Task: estimate the a model fitted to full electron-phonon transport (PBEsol, on bands fitted to HSE06's) result for hexagonal ErCsTe₂ (P6₃/mmc).
Answer: highest direction-averaged hole power factor (PF), modeled by a fit to full matrix elements 9.6 μW/(cm K²)